Crystal; Space group; Case; Method; Remark; Result; measured
zinc-blende indium(III) nitride; -; [111] axis strained uniaxially by -2.4%; r2SCAN; -; "strain energy 6.085 meV/atom; σ (uniaxial, tension positive) -4.949 GPa"; -
yavapaiite-type BaSn(PO₄)₂; -; -; r2SCAN; -; "relative change in cell parameter a (%) for a relative volume change of 1% 0.57; axial strain εb (%) at a volume strain of 1% 0.06; Δc/c (%) per 1% ΔV/V 0.33"; -
Ac₂O₃ (actinium(III) oxide); No. 60; -; r2SCAN; -; "mass density 8.66 g cm⁻³; formation energy ΔEcp relative to the most competing phases 58 meV/atom; crystal binding energy relative to isolated atoms 6.66 eV/atom"; Ac2O3 (hexagonal, P-3m1): density = 9.19 g/cm³ (293 K)
Ti₄MoCu₃; No. 123; -2.4% [100] uniaxial strain, lateral dimensions fixed; PBEsol; -; "DOS near EF (about ±0.2 eV) 1.012 states/eV per atom; spin polarization near EF -1.33 %; largest on-site spin moment 0.542 μB; strain energy 5.789 meV/atom; σ (uniaxial, tension positive) -5.076 GPa"; -
Ba₂MgZn₄In₃; No. 115; -; r2SCAN; -; average volume per atom 26 Å3/atom; -
ScCo₄Ge₆; No. 121; -; r2SCAN; -; "rigidity modulus 66.0 GPa; elastic modulus (E) 172 GPa; Poisson's ratio σ 0.31; mass density 7.40 g cm⁻³; modulus of hydrostatic compression 148 GPa; universal anisotropy index A^U 1.6"; -
ordered Hf₀.₅Zr₀.₅Pt₃; No. 123; -; G₀W₀@r2SCAN; -; "G0W0 quasiparticle lifetime of electrons 2 eV above the Fermi level 12.0 fs; mean free path for inelastic scattering of 2 eV electrons at the G0W0 level 5.2 nm; mean free path for inelastic scattering of 5 eV electrons at the G0W0 level 0.9 nm; G0W0 quasiparticle lifetime of holes 2 eV below the Fermi level 27.7 fs; hole λ_inel (2 eV, G₀W₀) 13.4 nm"; -
CrGe₂; No. 180; spin-paired calculation; r2SCAN; -; E_form 0.3 eV/atom; -
Rb₂PdTe₃O₁₂; No. 166; -; r2SCAN shifted to the HSE06 gap; -; "long-wavelength refractive index 2.03; electronic dielectric constant 4.11; index of refraction at 589 nm 2.11; birefringence Δn at long wavelengths 0.034; birefringence (λ = 589 nm) 0.049; Abbe number 15"; -
TiFe3Si2; P-3m1; -; r2SCAN; -; "EFG Vzz (Ti) -0.16 ×10²¹ V/m²; Ti quadrupolar asymmetry parameter ηQ 0.00; size of the Ti NMR quadrupolar coupling CQ 0.957 MHz; highest NQR transition frequency for Ti 0.205 MHz"; -
amorphous Al45Si30Y25 oxide; -; -; r2SCAN+rVV10; a learned potential made the glass; ρ 3.47 g cm⁻³; -
I4/mmm Ca2ZnN2(001) on P4/nmm BaHfN2(001); -; -; r2SCAN+rVV10; -; "ideal work of separation (W_sep) 1.06 J m⁻²; shortest nearest-neighbour distance across the interface 2.39 Å; interface dipole Δ 0.23 eV"; -